Mg3SiO4F2 in Pnma | r2SCAN | B/G 1.67 | longitudinal sound velocity vL 8.28 km/s | transverse sound velocity 4.78 km/s | mean sound velocity vm 5.31 km/s | Debye temperature 721 K | κ_min 2.1 W/m·K
Ca3NiIn3Si2 in No. 189 | r2SCAN (remark: metallic, and in good metals electrons carry most of the heat) | B/G 1.44 | longitudinal sound velocity vL 5.01 km/s | transverse sound velocity 3.01 km/s | mean sound velocity vm 3.32 km/s | Debye temperature 354 K | κ_min 0.78 W/m·K
Zr2TiAs2 in No. 127 | r2SCAN (remark: metallic, and in good metals electrons carry most of the heat) | B/G 1.82 | longitudinal sound velocity vL 5.82 km/s | transverse sound velocity 3.27 km/s | mean sound velocity vm 3.64 km/s | Debye temperature 411 K | κ_min 0.99 W/m·K
TaNb4Ni4P4 in No. 87 | r2SCAN (remark: metallic, and in good metals electrons carry most of the heat) | B/G 1.90 | longitudinal sound velocity vL 6.70 km/s | transverse sound velocity 3.72 km/s | mean sound velocity vm 4.15 km/s | Debye temperature 521 K | κ_min 1.4 W/m·K